Calculated properties

Within GW (G₀W₀@PBE), antifluorite Na2Se [Fm-3m] (+1% biaxial strain in the (110) plane) is found to have a computed energy band gap of 3.55 eV.